When Cs2TlCuMn2Te4 (space group P42/nnm) is calculated with hybrid DFT (HSE06), the mean altermagnetic splitting in HSE06 is 0.024 eV.